Simulation summary

| compound | space group | case | theory | remark | result | experiment |
|---|---|---|---|---|---|---|
| rhombohedral Ba2NF(10-14) with an α-Al(100) overlayer | - | - | r²SCAN+rVV10 | - | shortest nearest-neighbor distance across the interface 1.82 Å; dipole potential step across the interface 2.95 eV | - |
| rhombohedral Cd2 S3 Te2 Zn3 | #160 | - | PBEsol | - | me* 0.10 m0 | - |
| monoclinic Co1 F6 Ga1 Tl1 | #5 | - | r²SCAN+U | - | DOS effective mass md* of the conduction band 30 m0; effective DOS Nc (T = 300 K) 4.1e+21 cm^-3; energy separation to the next conduction band of the same spin 0.57 eV; absolute energy difference between the majority- and minority-spin conduction band edges 0.44 eV; effective mass of holes 33 m0; effective hole mass for density of states calculations 18 m0 | - |
| tetragonal Fe1 Ir2 V1 | #123 | - | r2SCAN | - | imaginary part of the interband dielectric function at 3 eV 30; imaginary part of the interband dielectric function at 5 eV 9.2 | - |
| Sc2Zr2N3 | C2/m | - | r2SCAN | - | minimum Sc–N interatomic distance 2.20 Å; minimum Zr–N interatomic distance 2.23 Å | - |
| rhombohedral Ba8 Ir1 Sr6 | #148 | - | r2SCAN | - | N(EF) with SOC 0.87 per eV per atom | - |
| monoclinic Ba1 Gd2 O10 Si3 | #11 | - | r2SCAN | - | convex hull distance ΔE_hull 4 meV per atom; cohesive energy (E_coh) 6.67 eV atom⁻¹; mass per unit volume 5.20 g/cm³ | - |
| orthorhombic Ba3 Si2 Sr1 | #26 | p-type transport | HSE06+SOC | - | peak thermoelectric power factor per relaxation time at 300 K for a thermopower magnitude of 100 μV/K or more 4.7 ×10¹⁰ W/(m K² s) | - |
| cubic InAs(100)/cubic AlSb(100) heterostructure, fit 2 | - | - | r²SCAN+rVV10 with dielectric-dependent hybrid r²SCAN band edges | - | valence band lineup (InAs measured from AlSb) -0.12 eV | the interface of AlSb with InAs: valence band offset 0.13 eV (in size) |
| trigonal Ca1 Cd2 Cs3 F9 | #164 | - | r2SCAN | - | convex hull distance ΔE_hull 0.0 meV per atom; cohesive energy (E_coh) 4.01 eV atom⁻¹; mass per unit volume 5.11 g/cm³ | - |
| triclinic Cs2 Pb1 Te2 | #2 | - | r2SCAN | - | average volume per atom 53.9 Å3/atom | - |
| tetragonal Cr1 Mo1 O4 | #109 | - | r²SCAN+U | - | E_form -2.16 eV atom⁻¹ | - |
| chalcopyrite silver selenogallate | - | - | r²SCAN+SOC | The undoped crystal's own electrons and holes change the coefficient by 10 μV/K or more up to 10¹⁸ per cm³ at 900 K, and the second set's often at heavier doping and lower temperature too. Those values hang on the gap, and on giving electrons and holes the same relaxation time. r2SCAN usually makes a gap too narrow. HSE06 gives these bands a gap of 1.41 eV | intrinsic σ/τ along the a axis at 600 K 0.00094 ×10¹⁸ per Ω m s; intrinsic σ/τ along the a axis at 900 K 0.030 ×10¹⁸ per Ω m s; undoped electrical conductivity over relaxation time along the c axis at 600 K 0.0011 ×10¹⁸ per Ω m s; undoped electrical conductivity over relaxation time along the c axis at 900 K 0.033 ×10¹⁸ per Ω m s | - |
| tetragonal Al6 Cu1 Os3(1 1 1) | #123 | - | r2SCAN | - | specific surface energy 2.20 J/m² | - |
| orthorhombic Cl2 I2 Ta1 | #71 | - | r²SCAN+rVV10 and r²SCAN | - | Fröhlich α (electrons) 1.97; electron polaron binding energy 44 meV; effective mass of the electron polaron 2.9 m0; average LO phonon energy 21 meV | - |
| MgNbF6 | C2/m | - | r2SCAN | - | Nb magnetic moment 0.49 Bohr magnetons | - |
| BaSn2Te3 | Pmc21 | - | r²SCAN+rVV10 | - | convex hull distance ΔE_hull 55 meV per atom; cohesive energy (E_coh) 3.62 eV atom⁻¹; mass per unit volume 5.94 g/cm³; ΔHf (incl. SOC) -0.828 eV atom⁻¹ | - |
| Ag1 Nb1 Rb2 S4 | - | (010) thin film, ca. 14 Å thick, outermost sulfur exchanged for tellurium | r2SCAN | - | E_vac − E_VBM 5.06 eV | - |
| orthorhombic Al2 Ca1 Cu5 | #71 | - | r2SCAN | - | intensity reflection coefficient at 450 nm 60 %; intensity reflection coefficient at 550 nm 81 %; intensity reflection coefficient at 633 nm 86 %; intensity reflection coefficient at 650 nm 86 % | - |
| monoclinic C6H10CdCl4N2 | #14 | p-type transport | r²SCAN+SOC | - | absolute Seebeck coefficient S(T = 300 K) at doping level N = 1e+18 cm⁻³ 546 uV/K; absolute Seebeck coefficient S(T = 300 K) at doping level N = 1e+19 cm⁻³ 351 uV/K; absolute Seebeck coefficient S(T = 300 K) at doping level N = 1e+20 cm⁻³ 175 uV/K; absolute Seebeck coefficient S(T = 300 K) at doping level N = 1e+21 cm⁻³ 76 uV/K | - |
| CuAu-type InGaAs2 | - | - | HSE06 | - | HSE06 fully quasi-harmonic mean linear CTE at 300 K 6.1 ppm/K; fraction of the positive contribution to thermal expansion canceled by modes with negative Grüneisen parameters at 300 K (HSE06) 14 % | - |
| orthorhombic Fe1 O8 Pt1 Sr4 | #65 | - | HSE06 | - | theoretical Eg 0.91 eV | - |
| tetragonal Cl4 H2 K1 Rb1 | #97 | - | r2SCAN | without LO-TO splitting | maximum zone-center phonon frequency (no LO-TO splitting) 878 cm⁻¹ | - |
| tetragonal Ag1 Mn1 Zn4 | #123 | - | r2SCAN | - | Mn-site Vzz 0.91 ×10²¹ V/m²; asymmetry parameter of the electric field gradient at Mn 0.00; absolute value of eQV_zz/h at the manganese nucleus 7.23 MHz; Mn NQR frequency ν_NQR (highest line) 2.17 MHz; Ag-site Vzz 3.43 ×10²¹ V/m²; asymmetry parameter of the electric field gradient at Ag 0.00 | - |
| orthorhombic B4 Rh2 Ta1 | #71 | - | AM05 | - | E_form -0.65 eV atom⁻¹ | - |
| tetragonal Al1 Fe2 W1 | #123 | - | r2SCAN | - | Neel temperature 577 K; magnetic transition temperature (MFA) 958 K; Weiss temperature θW -883 K; magnon bandwidth 410 meV; largest spin-wave velocity 89 km s⁻¹ | - |
| tetragonal Ni15 Ti1 Zn4 | #123 | - | r²SCAN+SOC | - | orbital moment per Ti atom (M ∥ c) -0.003 Bohr magnetons; m_orb(Ti) for M ∥ a -0.002 Bohr magnetons | - |
| hexagonal C2 Rh1 S1 Ti4 | #187 | - | r2SCAN | - | number of electrons in occupied 3p states per S atom 4.6; DOS-weighted average of E − EF over occupied S 3p states -5.19 eV | - |
| triclinic B2 Ca1 O8 Si2 | #2 | - | GW (G0W0@r²SCAN) | - | theoretical Eg 9.76 eV | - |
| monoclinic Cr1 Mg1 Mn3 O8 | #12 | - | r²SCAN+U | - | average net Bader charge per Mg atom 1.78 e; average net Bader charge per Mn atom 1.91 e; average net Bader charge per Cr atom 1.89 e; average net Bader charge per O atom -1.17 e | - |
| monoclinic Na3Cu(NO3)(P2O7)·3H2O | #11 | - | HSE06 | - | theoretical minimum vertical gap between the valence and conduction bands 4.51 eV | - |
| monoclinic magnesium metavanadate | #12 | Br_O (2-fold site), 1 out of 36 | N12 | doubtful: it includes the strain energy of another functional's geometry | ΔE_sub 2.65 eV | - |